Computed values

| Formula | Space group | Functional | ΔE_coh (DMC − DFT) [eV atom⁻¹] |
|---|---|---|---|
| Mg5Se4S | Immm | diffusion Monte Carlo on cohesion (with LDA's fixed nodes, against r2SCAN) | -0.04 |
| Ca5Te4S | Immm | diffusion Monte Carlo on cohesion (with LDA's fixed nodes, against r2SCAN) | -0.07 |
| aluminate sodalite Al6O12SSr4 | - | diffusion Monte Carlo on cohesion (with LDA's fixed nodes, against r2SCAN) | -0.01 |
| sodium orthosilicate (Na4SiO4) | P-1, no. 2 | diffusion Monte Carlo on cohesion (with LDA's fixed nodes, against r2SCAN) | -0.01 |